LiHTaNbO₆ (R3, No. 146) / DFT-PBEsol / cell volume V (hexagonal axes, 30 atoms): 285.9 Å³ / volume per atom: 9.529 Å³
Sr₂SnTiO₆ (P4/mmm, No. 123) / DFT (LDA) / cell volume V: 123.7 Å³ / number of atoms in the cell: 10
ordered ZrI₂.₅Cl₀.₅ (Amm2, No. 38) / PET-OMat-S+D3(BJ) (machine-learned potential) / cell volume V: 565.9 Å³ / number of atoms in the cell: 16
Au₂In₂Bi (P3̄m1, No. 164) / PET-MAD-S 1.6 (machine-learned potential) / cell volume V (Z = 1): 124.2 Å³ / volume per atom: 24.84 Å³
Ga2PBr (P4/mmm) / DFT-PBEsol / cell volume V (4 atoms): 77.98 Å³ / volume per atom: 19.49 Å³
YSc₂Ni₃ (P4/mmm, No. 123) / PET-OMat-S (machine-learned potential) / cell volume V: 101.6 Å³ / number of atoms in the cell: 6
PdSeS (Cc, No. 9) / r2SCAN+rVV10 / cell volume V (12 atoms): 229.8 Å³
Ru(NH₃)₄(HSO₃)₂ (P2₁/c, No. 14) / r2SCAN+rVV10 / cell volume V (Z = 2): 440.1 Å³
Sr₂₃ZnZr₄O₃₂ (Cm, No. 8) / PBE0 / cell volume V (Z = 2): 2066 Å³ / volume per atom: 17.22 Å³
HfTi₃N₄ (C2/m, No. 12) / PET-OMat-S (machine-learned potential) / cell volume V: 163.2 Å³ / number of formula units Z: 2
Ba2Pd (I4/mmm) / LAK / cell volume V: 261.2 Å³ / number of atoms in the cell: 6 / volume per atom: 43.53 Å³
BaMgPt (Pnma, No. 62) / DFT (LDA) / cell volume V (Z = 4): 293.3 Å³ / volume per atom: 24.44 Å³
Mg₂Zn₅S₅Te₂ (R3m, No. 160) / DFT-PBEsol / cell volume V (hexagonal axes): 948.3 Å³ / number of atoms in the cell: 42 / volume per atom: 22.58 Å³
CsAgHfF₆ (P312, No. 149) / DFT (r2SCAN) / cell volume V: 197.9 Å³ / number of atoms in the cell: 9
Cs₂NbOBr₅ (I4mm, No. 107) / DFT (r2SCAN) / cell volume V (Z = 2): 630.7 Å³
Sn₂S₃Se (P2₁/m, No. 11) / rev-vdW-DF2 / cell volume V: 288.2 Å³ / number of formula units Z: 2 / volume per atom: 24.02 Å³